Calculated properties

When CGeSi3Sn5 (Cm) is calculated with HSE06 hybrid DFT, the cell volume (Z = 2) is 495.0 Å³.
We ran r2SCAN meta-GGA on MgO2Zn (P4/mmm) and found that its unit-cell volume is 38.14 Å³ and its number of formula units Z is 1.
We ran SevenNet-0 (machine-learned potential) on rock salt cadmium monoxide and found that its volume of the unit cell is 109.5 Å³ and its number of formula units Z is 4.
We ran PBE+D3(BJ) on AlB7N8 (Pmm2) and found that its unit cell volume (16 atoms) is 153.7 Å³ and its volume per atom is 9.607 Å³.
When AuCuLaSn2 (P4/nmm) is calculated with r2SCAN meta-GGA, the conventional cell volume is 227.8 Å³ and the number of atoms in the cell is 10.
We ran AM05 on AlCNb2 MAX phase and found that its unit cell volume is 114.0 Å³ and its number of atoms in the cell is 8.
We ran r2SCAN meta-GGA on Ga4N2PAs (I-42m) and found that its volume of the unit cell (Z = 2) is 255.7 Å³.
When PdScSi (Pnma) is calculated with r2SCAN meta-GGA, the unit cell volume (Z = 4) is 198.4 Å³.
When Ti6AuIn (Pm-3) is calculated with r2SCAN meta-GGA, the volume of the conventional unit cell (Z = 1) is 137.4 Å³ and the volume per atom is 17.17 Å³.
We ran GGA-PBE on AlCu (P-6m2) and found that its unit cell volume is 27.50 Å³ and its number of atoms in the cell is 2.
When La3N4Y (R-3m) is calculated with r2SCAN meta-GGA, the volume of the conventional unit cell (hexagonal axes, Z = 3) is 422.9 Å³ and the volume per atom is 17.62 Å³.
When Ge3Sn (R-3m) is calculated with r2SCAN meta-GGA, the cell volume V (hexagonal axes) is 620.0 Å³, the number of formula units Z is 6 and the volume per atom is 25.83 Å³.
When Al4InLa2Sn3 (Amm2) is calculated with rMS-RPBEl, the unit-cell volume is 498.0 Å³, the number of formula units Z is 2 and the volume per atom is 24.90 Å³.
When O10P2Sn5 (P-1) is calculated with r2SCAN meta-GGA, the volume of the conventional unit cell is 595.7 Å³ and the number of formula units Z is 2.
We ran SevenNet-0 (machine-learned potential) on Ge2Ni2Pd3SiV (Pm) (remark: doubtful: it relaxed to a cell whose proportions differ from the given one's by over 8%) and found that its unit cell volume (Z = 1) is 124.6 Å³.
We ran HSE06 hybrid DFT on Ge3PdRu5 (Amm2) and found that its unit-cell volume is 256.4 Å³ and its number of atoms in the cell is 18.
When Mg2Zn3S4Se (R3m) is calculated with PET-OMat-S (machine-learned potential), the unit cell volume (hexagonal axes) is 660.9 Å³ and the number of formula units Z is 3.
When SrScAgTe3 (P21/m) is calculated with GGA-PBEsol, the unit cell volume is 339.5 Å³ and the number of formula units Z is 2.
When FH4NO4SSn (P21/c) is calculated with r²SCAN+rVV10, the volume of the conventional unit cell (48 atoms) is 541.0 Å³ and the volume per atom is 11.27 Å³.
When elemental sulfur (P21/c) is calculated with r²SCAN+D3(BJ), the conventional cell volume (28 atoms) is 681.1 Å³.
We ran TPSS on Ag2RhCu (P4mm) and found that its unit-cell volume (Z = 1) is 59.51 Å³.
We ran GGA-PBEsol on FeMn8RuTi10 (I4/mmm) and found that its conventional cell volume (40 atoms) is 515.8 Å³.
We ran optB88-vdW on SeZr (P63/mmc) and found that its volume of the conventional unit cell (Z = 2) is 80.67 Å³.
We ran GGA-PBEsol on NiSiSr (P4/nmm) and found that its volume of the unit cell (Z = 2) is 134.6 Å³.